First-principles data

At the r2SCAN+rVV10 level, thorium(100) grown on hafnium carbide (100) shows a work of separation of 2.32 J/m², a shortest distance across of 2.59 Å and a contact potential of -0.780 eV.
At the r2SCAN level, Sr2In in I4/mmm shows a shear modulus of 13.6 GPa, a Young's modulus of 33.4 GPa, a Poisson ratio of 0.22, a density of 3.92 g/cm³, a hydrostatic bulk modulus of 20.1 GPa and a universal anisotropy index of 0.51.
According to r2SCAN, YbRhCu in Imma has a states at Fermi level with spin-orbit coupling of 2.26 per eV per atom.
According to r2SCAN, Hg₄BeSeTe₄ in R3m has a volume of 31.7 Å³/atom.